Simulation summary

1. ZrMo2(110) on a Hf5Si3(10-10) substrate: r2SCAN+rVV10 work of separation (WoS) 5.56 J m-2, shortest distance across the interface 2.45 angstrom, contact potential difference Φ(ZrMo2) − Φ(Hf5Si3) 0.12 eV
2. GdScO3 (Imma): DFT-r2SCAN calculated bandgap 4.23 eV
3. CoSeS (P3m1, No. 156), sheet, 2L: DFT (LDA) density of states within about 0.2 eV of the Fermi energy 0.671 states/eV per atom
4. GaZnCuSe3 (Cm, No. 8), at 300 kelvin: DFT-r2SCAN lattice thermal conductivity along the a axis 8.0 W/m-K, b-axis lattice thermal conductivity 8.7 W/m-K, c-axis lattice thermal conductivity 7.5 W/m-K
5. KTbMo2O8 (Pbcn): DFT-HSE06 (remark: 4f levels left out) calculated E_g (direct) 5.02 eV
6. LaSrI4 (C2/c, No. 15): r2SCAN with spin–orbit coupling (remark: The undoped crystal's own electrons and holes change the coefficient by 10 μV/K or more up to 10²⁰ per cm³ at 300 K, up to 10²⁰ at 600 K and up to 10²⁰ at 900 K, and the second set's often at heavier doping and lower temperature too. Those values hang on the overlap, and on giving electrons and holes the same relaxation time. r2SCAN can close a real gap) thermopower S (undoped, best-conducting direction, 600 K) 13 uV/K, thermopower S (undoped, best-conducting direction, 900 K) 18 uV/K, Seebeck coefficient α without doping (second most conductive axis, T = 300 K) 17 uV/K, Seebeck coefficient α without doping (second most conductive axis, T = 600 K) 2 uV/K, Seebeck coefficient α without doping (second most conductive axis, T = 900 K) -38 uV/K
7. Ti4GeSi7 (P-1): DFT-PBEsol electron-phonon resistivity at 300 K 19.0 μΩ-cm
8. Sc3BiSe6 (R-3, No. 148): DFT-HSE06 heat of formation -1.52 eV atom⁻¹
9. wolframite-type TaScO4 (P2/c, No. 13), Va(O), Wyckoff site 4g, x = 0.28, y = 0.39, z = 0.06: r2SCAN with HSE06 band edges (remark: further charges may be stable) (2+/+) double donor level above the valence band 3.65 eV, (2+/+) double donor level below the conduction band 2.15 eV, (+/0) donor level above the valence band 3.99 eV, (+/0) donor level below the conduction band 1.81 eV, (0/−) acceptor level above the valence band 5.08 eV, (0/−) acceptor level below the conduction band 0.72 eV
10. tetragonal TiPbO3, Cr(i): DFT-HSE06 (remark: further charges may be stable) zero-phonon energy for electron capture at a centre of charge +3 2.36 eV, E_rel (e⁻ capture at q = +3) 0.79 eV, average phonon energy for electron capture in charge state +3 77 meV, HR factor S, lower limit (e⁻ capture, charge state +3) 10.2, classical electron capture barrier for charge state +3 0.79 eV, peak photon energy emitted if electron capture by the +3 charge state is radiative 1.57 eV
11. Mg2Zn2Al3 (C2/m): DFT-r2SCAN ε_1 at 633 nm -24, dielectric loss factor ε″ at 633 nm wavelength 34
12. IrBaGe2 (R-3m, No. 166): DFT (LDA) density of states within about 0.2 eV of the Fermi energy 0.594 states/eV per atom, average Fermi velocity 4.189 10⁵ m/s, shear modulus (VRH average) 34.40 GPa, E_VRH 91.94 GPa, elastic stiffness c11 171.9 GPa, elastic stiffness c12 91.59 GPa
13. ordered AlP0.5Sb0.5 (Pmc2_1, No. 26), at 6 gigapascals: DFT-HSE06 calculated lowest direct bandgap 1.419 eV
14. C14H13CoNO7 (P-1, No. 2): r2SCAN+rVV10 45 component of the elastic stiffness tensor in Voigt notation 0.8 GPa, 46 component of the elastic stiffness tensor in Voigt notation -0.8 GPa, 56 component of the elastic stiffness tensor in Voigt notation -3.7 GPa
15. ZnO, H(i)-H(i) associate: DFT-HSE06 magnetic moment (q = +2) 0 μ_B, magnetic moment (q = 0) 0 μ_B
16. As4SeS3Br4 (Cm, No. 8): r2SCAN+D3(BJ) average volume per atom 26.3 Å3/atom